DFT results

[r2SCAN] CoMgSn (Pnma): average QTAIM atomic volume of Mg = 6.8 Å3, average QTAIM atomic volume of Co = 18.4 Å3, average QTAIM atomic volume of Sn = 30.7 Å3
[r2SCAN] AgAl6Ga3 (Cmc21): average QTAIM atomic volume of Ag = 24.4 Å3, average QTAIM atomic volume of Ga = 22.0 Å3, average QTAIM atomic volume of Al = 14.3 Å3
[r2SCAN] YFeGa3 (Pm-3m): average QTAIM atomic volume of Y = 15.1 Å3, average QTAIM atomic volume of Fe = 14.8 Å3, average QTAIM atomic volume of Ga = 18.8 Å3
[r2SCAN] Ba2Cu3ZnF14 (C2/c): average QTAIM atomic volume of Ba = 22.7 Å3, average QTAIM atomic volume of Cu = 7.4 Å3, average QTAIM atomic volume of Zn = 9.1 Å3, average QTAIM atomic volume of F = 12.6 Å3
[r2SCAN+U] Mg2V3O8 (C2/m): average QTAIM atomic volume of Mg = 5.2 Å3, average QTAIM atomic volume of V = 6.8 Å3, average QTAIM atomic volume of O = 13.3 Å3
[r2SCAN] AuCa2Cu4Ge3 (P-4m2): average QTAIM atomic volume of Ca = 13.7 Å3, average QTAIM atomic volume of Cu = 15.6 Å3, average QTAIM atomic volume of Au = 23.3 Å3, average QTAIM atomic volume of Ge = 21.0 Å3
[r2SCAN] Mg6PdGa2 (P-62m): average QTAIM atomic volume of Mg = 7.4 Å3, average QTAIM atomic volume of Pd = 45.0 Å3, average QTAIM atomic volume of Ga = 41.0 Å3
[r2SCAN+rVV10] ClCsPaSe2 (P21/m): average QTAIM atomic volume of Cs = 38.0 Å3, average QTAIM atomic volume of Pa = 21.4 Å3, average QTAIM atomic volume of Se = 38.3 Å3, average QTAIM atomic volume of Cl = 36.6 Å3
[r2SCAN] MoTa3V2 (Cmmm): average QTAIM atomic volume of Ta = 17.9 Å3, average QTAIM atomic volume of V = 12.8 Å3, average QTAIM atomic volume of Mo = 18.3 Å3
[r2SCAN+U] Be2CoF6 (C2/c): average QTAIM atomic volume of Be = 1.3 Å3, average QTAIM atomic volume of Co = 9.4 Å3, average QTAIM atomic volume of F = 14.4 Å3
[r2SCAN] ullmannite-type BiIrS: average QTAIM atomic volume of Bi = 21.5 Å3, average QTAIM atomic volume of Ir = 19.3 Å3, average QTAIM atomic volume of S = 18.4 Å3
[r2SCAN] Pd4Sb3ScSr2 (P-4m2): average QTAIM atomic volume of Sr = 19.4 Å3, average QTAIM atomic volume of Sc = 13.1 Å3, average QTAIM atomic volume of Pd = 24.1 Å3, average QTAIM atomic volume of Sb = 27.3 Å3
[r2SCAN+rVV10] Cl6Na2RbSc (C2): average QTAIM atomic volume of Rb = 28.2 Å3, average QTAIM atomic volume of Na = 8.9 Å3, average QTAIM atomic volume of Sc = 9.6 Å3, average QTAIM atomic volume of Cl = 33.8 Å3
[r2SCAN] CoNi2Pd (R3m): average QTAIM atomic volume of Co = 10.9 Å3, average QTAIM atomic volume of Ni = 11.2 Å3, average QTAIM atomic volume of Pd = 14.1 Å3
[r2SCAN] PtRh2Te2 (Ibam): average QTAIM atomic volume of Pt = 18.5 Å3, average QTAIM atomic volume of Rh = 17.3 Å3, average QTAIM atomic volume of Te = 20.5 Å3
[r2SCAN] InIrLaO6 (P-31c): average QTAIM atomic volume of La = 19.5 Å3, average QTAIM atomic volume of In = 11.9 Å3, average QTAIM atomic volume of Ir = 10.6 Å3, average QTAIM atomic volume of O = 14.4 Å3
[r2SCAN] TaW (Fd-3m): average QTAIM atomic volume of Ta = 15.3 Å3, average QTAIM atomic volume of W = 18.2 Å3
[r2SCAN+rVV10] AuBaSbTe3 (P21/m): average QTAIM atomic volume of Ba = 28.2 Å3, average QTAIM atomic volume of Au = 23.6 Å3, average QTAIM atomic volume of Sb = 24.5 Å3, average QTAIM atomic volume of Te = 40.4 Å3
[r2SCAN+rVV10] CaHgP2Sr (Cmc21): average QTAIM atomic volume of Sr = 20.0 Å3, average QTAIM atomic volume of Ca = 13.5 Å3, average QTAIM atomic volume of Hg = 25.1 Å3, average QTAIM atomic volume of P = 31.8 Å3
[r2SCAN] Pt2Y2Zr (P4/mbm): average QTAIM atomic volume of Y = 16.0 Å3, average QTAIM atomic volume of Zr = 21.0 Å3, average QTAIM atomic volume of Pt = 30.1 Å3
[r2SCAN] BiWO4F (C2/m): average QTAIM atomic volume of Bi = 17.1 Å3, average QTAIM atomic volume of W = 12.0 Å3, average QTAIM atomic volume of O = 17.8 Å3, average QTAIM atomic volume of F = 16.9 Å3
[r2SCAN] Mg2Cu2Au3 (Cmmm): average QTAIM atomic volume of Mg = 5.8 Å3, average QTAIM atomic volume of Cu = 12.1 Å3, average QTAIM atomic volume of Au = 25.3 Å3
[r2SCAN] CaCsO4V (P21/m): average QTAIM atomic volume of Cs = 36.6 Å3, average QTAIM atomic volume of Ca = 12.5 Å3, average QTAIM atomic volume of V = 7.4 Å3, average QTAIM atomic volume of O = 17.9 Å3
[r2SCAN] OSY2 (P4/nmm): average QTAIM atomic volume of Y = 18.4 Å3, average QTAIM atomic volume of O = 15.0 Å3, average QTAIM atomic volume of S = 30.5 Å3
[r2SCAN] Fe2NiPd (I4/mmm): average QTAIM atomic volume of Fe = 11.0 Å3, average QTAIM atomic volume of Ni = 11.9 Å3, average QTAIM atomic volume of Pd = 16.0 Å3
[r2SCAN] IrNaO6Rb2 (Fm-3m): average QTAIM atomic volume of Rb = 22.5 Å3, average QTAIM atomic volume of Na = 8.1 Å3, average QTAIM atomic volume of Ir = 9.1 Å3, average QTAIM atomic volume of O = 14.6 Å3
[r2SCAN] Bi6O18TeTi3 (P1): average QTAIM atomic volume of Bi = 17.8 Å3, average QTAIM atomic volume of Ti = 7.2 Å3, average QTAIM atomic volume of Te = 8.4 Å3, average QTAIM atomic volume of O = 12.8 Å3
[r2SCAN] In6Y5Zr (C2/m): average QTAIM atomic volume of Y = 18.5 Å3, average QTAIM atomic volume of Zr = 21.1 Å3, average QTAIM atomic volume of In = 32.2 Å3
[r2SCAN] Mo2Nb3W (Imma): average QTAIM atomic volume of Nb = 14.8 Å3, average QTAIM atomic volume of W = 19.7 Å3, average QTAIM atomic volume of Mo = 18.1 Å3
[r2SCAN] Ga2Sc (Cmmm): average QTAIM atomic volume of Sc = 11.6 Å3, average QTAIM atomic volume of Ga = 20.7 Å3
[r2SCAN] Mn2NbPt9 (P4/mmm): average QTAIM atomic volume of Nb = 11.3 Å3, average QTAIM atomic volume of Mn = 9.8 Å3, average QTAIM atomic volume of Pt = 16.9 Å3
[r2SCAN] BaRh4O8 (R-3m): average QTAIM atomic volume of Ba = 27.0 Å3, average QTAIM atomic volume of Rh = 11.9 Å3, average QTAIM atomic volume of O = 13.1 Å3